Calculated properties

Formula; Space group; Functional; Remark; Magnetic moment [μB per formula unit]
rock-salt CdTe; Fm-3m; r2SCAN+rVV10; -; 0.00
orthorhombic Cu₃VO₆; Cmc2₁; DFT (r2SCAN); -; 0.00
orthorhombic La₂RhSi; Amm2; r2SCAN+rVV10; -; 0.00
mitrofanovite Pt₃Te₄; -; r2SCAN+rVV10; -; 0.00
orthorhombic GdScSi₂; Amm2; DFT (r2SCAN); another spin order may be lower; 7.45
rhombohedral Hf₅CN₄; R3̄m; DFT (r2SCAN); -; 0.00
KCaOs4P4; Cmmm; r2SCAN+rVV10; -; 0.00
Ag2Ni3Mn3FePd(PO4)6; C2; r2SCAN+U; -; 0.00
cubic FeH₃; Pm3̄m; rMS-RPBEl; other calculations of this phase find no net moment; 0.63
monoclinic Cr₅NiS₈; P2/m; hybrid DFT (HSE06); doubtful; 14.0
tetragonal Be₅CN₂; I4̄m2; DFT (r2SCAN); -; 0.00
triclinic NiPd₂O₅; P1̄; r2SCAN+U; -; 0.00
tetragonal MgFeS₂; P4/mmm; DFT (r2SCAN); -; 0.00
LiCa4LaMg2S8; C2/m; DFT (r2SCAN); -; 0.00
tetragonal CuMg₄V₃O₁₂; I4̄2d; hybrid DFT (HSE06); -; 0.00
monoclinic Nb₃Co₅Ni₃; Cm; DFT (LDA); another spin order may be lower; 1.27